Q: What does rev-vdW-DF2 give for B2 NiAl (Pm-3m)?
A: The unit cell volume is 23.96 Å³, the number of atoms in the cell is 2 and the volume per atom is 11.98 Å³.

Task: estimate the r2SCAN+rVV10 result for NbRhSn (F-43m).
Answer: unit cell volume (12 atoms) 232.3 Å³

Task: estimate the SevenNet-0 (machine-learned potential) result for SrBaDySbO6 (F-43m).
Answer: volume of the unit cell 605.3 Å³ and number of formula units Z 4

Task: estimate the SevenNet-l3i5 (machine-learned potential) result for LiLa2AuO2S2 (P-4m2).
Answer: unit cell volume 149.1 Å³ and number of atoms in the cell 8

Task: estimate the PET-OMat-S+D3(BJ) (machine-learned potential) result for PbHgS2 (P3m1).
Answer: unit-cell volume 230.8 Å³, number of atoms in the cell 8 and volume per atom 28.85 Å³

Task: estimate the revPBE result for α-MnS (Fm-3m) (remark: not the ground state).
Answer: conventional cell volume (8 atoms) 141.1 Å³

Task: estimate the r2SCAN meta-GGA result for BaAgP (P63/mmc).
Answer: cell volume (Z = 2) 156.9 Å³

Task: estimate the rSCAN result for BaSr2CaSb2O (I4mm).
Answer: cell volume V 439.9 Å³ and number of atoms in the cell 14

Task: estimate the DFT (PBE) result for SnGeSe2 (Cm).
Answer: unit cell volume 207.2 Å³, number of atoms in the cell 8 and volume per atom 25.90 Å³

Q: What does DFT (PBEsol) give for Ba3Au2Hg2As4 (P-3m1)?
A: The unit cell volume is 293.1 Å³ and the number of formula units Z is 1.

Q: What does r2SCAN+D4 give for Hg2SCN (Cm)?
A: The unit cell volume is 446.8 Å³ and the number of atoms in the cell is 20.

Q: What does r2SCAN meta-GGA give for Eu2MgF6 (I4/mmm)?
A: The volume of the conventional unit cell is 238.0 Å³ and the number of formula units Z is 2.

Q: What does SevenNet-l3i5 (machine-learned potential) give for HfSi2O6 (C2)?
A: The unit cell volume is 292.5 Å³ and the number of formula units Z is 2.

Q: What does DFT (PBE) give for Sr2RuSnO6 (P4/mmm)?
A: The cell volume is 131.9 Å³ and the number of formula units Z is 1.

Task: estimate the DFT (PBE) result for TaNbC2 (C2/m).
Answer: cell volume 269.5 Å³ and number of atoms in the cell 24

Task: estimate the PET-OMat-S (machine-learned potential) result for Nb4MoNi (P4/mmm).
Answer: volume of the conventional unit cell 99.98 Å³ and number of formula units Z 1

Q: What does DFT (PBE) give for Ba3InN (Pm-3m)?
A: The volume of the unit cell (5 atoms) is 175.1 Å³ and the volume per atom is 35.02 Å³.

Task: estimate the DFT (PBEsol) result for SrGa3 (Pm-3m).
Answer: unit cell volume (4 atoms) 86.88 Å³

Task: estimate the r2SCAN meta-GGA result for Nd3AgSiSe7 (P63).
Answer: conventional cell volume (24 atoms) 603.1 Å³

Task: estimate the r2SCAN meta-GGA result for Mg2Os3Si (P63/mmc).
Answer: volume of the conventional unit cell 185.6 Å³ and number of atoms in the cell 12

Q: What does HSE06 hybrid DFT give for InOF (P21/c) (remark: doubtful)?
A: The volume of the conventional unit cell (12 atoms) is 151.8 Å³.

Task: estimate the DFT (PBEsol) result for LaHgHfBi3 (P21/m).
Answer: unit-cell volume 335.0 Å³ and number of formula units Z 2

Q: What does PBE+D3(BJ) give for CuInTe2 (I-42d)?
A: The unit cell volume (Z = 4) is 485.7 Å³ and the volume per atom is 30.36 Å³.

Q: What does r2SCAN+D3(BJ)-ATM give for Ag2SiTe3 (Cc)?
A: The unit cell volume (24 atoms) is 717.0 Å³.